First-principles data

When RhPt₁₂Ga₃ [No. 123] is calculated with r2SCAN meta-GGA, the energy above hull is 32 meV/atom, the cohesive energy is 5.47 eV/atom, the states at Fermi level is 0.85 per eV per atom, the unenhanced Sommerfeld coefficient is 32.0 mJ/(mol K²), the density is 18.4 g/cm³ and the formation energy with spin-orbit coupling is -0.312 eV/atom. When YMg₅ [No. 123] is calculated with r2SCAN meta-GGA, the energy above hull is 25 meV/atom, the cohesive energy is 2.16 eV/atom, the states at Fermi level is 0.46 per eV per atom, the unenhanced Sommerfeld coefficient is 6.42 mJ/(mol K²) and the density is 2.41 g/cm³. We ran r2SCAN meta-GGA on Y₃ScCSb₂ [No. 71] and found that its energy above hull is 24 meV/atom, its cohesive energy is 5.18 eV/atom, its states at Fermi level is 0.57 per eV per atom, its unenhanced Sommerfeld coefficient is 9.38 mJ/(mol K²), its density is 5.57 g/cm³ and its formation energy with spin-orbit coupling is -1.024 eV/atom. When CaBi₅ [No. 65] is calculated with r2SCAN+rVV10, the energy above hull is 105 meV/atom, the cohesive energy is 2.71 eV/atom, the states at Fermi level is 0.44 per eV per atom, the unenhanced Sommerfeld coefficient is 6.18 mJ/(mol K²), the density is 9.74 g/cm³ and the formation energy with spin-orbit coupling is -0.224 eV/atom.